Calculated properties

Formula; Symmetry; System; Functional; Remark; Result
Ag2In2TeS3; C2; electron carriers; HSE06 with spin–orbit coupling; -; "S (900 K, doping 1e+18 cm⁻³) -397 μV K⁻¹; S (900 K, doping 1e+19 cm⁻³) -209 μV K⁻¹; S (900 K, doping 1e+20 cm⁻³) -75 μV K⁻¹"
Ba3Sr2Si2N6; C2/c; free holes; r2SCAN with spin–orbit coupling; -; "S (900 K, doping 1e+18 cm⁻³) 746 μV K⁻¹; S (900 K, doping 1e+19 cm⁻³) 548 μV K⁻¹; S (900 K, doping 1e+20 cm⁻³) 351 μV K⁻¹; S (900 K, doping 1e+21 cm⁻³) 159 μV K⁻¹"
Ba(BrO3)2; C2/c; free holes; r2SCAN with spin–orbit coupling; The holes are so heavy that they may hop rather than move in bands, which the calculation assumes; "S (900 K, doping 1e+18 cm⁻³) 850 μV K⁻¹; S (900 K, doping 1e+19 cm⁻³) 651 μV K⁻¹; S (900 K, doping 1e+20 cm⁻³) 453 μV K⁻¹; S (900 K, doping 1e+21 cm⁻³) 253 μV K⁻¹"
BaSrAs6; Cm; free holes; r2SCAN with spin–orbit coupling; The undoped crystal's own electrons and holes change the coefficient by 10 μV/K or more up to 10²⁰ per cm³ at 300 K, up to 10²⁰ at 600 K and up to 10²⁰ at 900 K, and the second set's often at heavier doping and lower temperature too. Those values, of which some even have their sign reversed, hang on the overlap, and on giving electrons and holes the same relaxation time. r2SCAN can close a real gap. HSE06 gives these bands a gap of 0.03 eV; "S (900 K, doping 1e+18 cm⁻³) -11 μV K⁻¹; S (900 K, doping 1e+19 cm⁻³) -8 μV K⁻¹; S (900 K, doping 1e+20 cm⁻³) 14 μV K⁻¹; S (900 K, doping 1e+21 cm⁻³) 32 μV K⁻¹"
Sr3Al3N5; P-1; electron carriers; HSE06 with spin–orbit coupling; -; "S (900 K, doping 1e+18 cm⁻³) -502 μV K⁻¹; S (900 K, doping 1e+19 cm⁻³) -306 μV K⁻¹; S (900 K, doping 1e+20 cm⁻³) -136 μV K⁻¹"
La2TeS2; P-3m1; electron carriers; r2SCAN with spin–orbit coupling; -; "S (900 K, doping 1e+18 cm⁻³) -664 μV K⁻¹; S (900 K, doping 1e+19 cm⁻³) -466 μV K⁻¹; S (900 K, doping 1e+20 cm⁻³) -273 μV K⁻¹; S (900 K, doping 1e+21 cm⁻³) -115 μV K⁻¹"
Zn3In2S6; P3m1; electrons; r2SCAN with spin–orbit coupling; The undoped crystal's own electrons and holes change the coefficient by 10 μV/K or more up to 10¹⁸ per cm³ at 600 K and up to 10¹⁹ at 900 K, and the second set's often at heavier doping and lower temperature too. Those values hang on the gap, and on giving electrons and holes the same relaxation time. r2SCAN usually makes a gap too narrow. HSE06 gives these bands a gap of 0.74 eV; "S (900 K, doping 1e+18 cm⁻³) -115 μV K⁻¹; S (900 K, doping 1e+19 cm⁻³) -182 μV K⁻¹; S (900 K, doping 1e+20 cm⁻³) -125 μV K⁻¹"
SrYAgSe2S; Cmcm; free holes; r2SCAN with spin–orbit coupling; -; "S (900 K, doping 1e+18 cm⁻³) 680 μV K⁻¹; S (900 K, doping 1e+19 cm⁻³) 482 μV K⁻¹; S (900 K, doping 1e+20 cm⁻³) 291 μV K⁻¹; S (900 K, doping 1e+21 cm⁻³) 135 μV K⁻¹"
gamma-PbGe4O9; -; free holes; r2SCAN with spin–orbit coupling; -; "S (900 K, doping 1e+18 cm⁻³) 827 μV K⁻¹; S (900 K, doping 1e+19 cm⁻³) 629 μV K⁻¹; S (900 K, doping 1e+20 cm⁻³) 430 μV K⁻¹; S (900 K, doping 1e+21 cm⁻³) 231 μV K⁻¹"